First-principles data

Formula; Space group; Theory; Result; measured
tetragonal SrO2; I4/mmm; r2SCAN+rVV10; "lattice constant a 3.524 Å; lattice constant c 6.626 Å"; a = 3.567, c = 6.616 Å (tetragonal CaC2 type)
hexagonal ScTa3S6; P6322; DFT-HSE06; energy of formation -1.55 eV per atom; -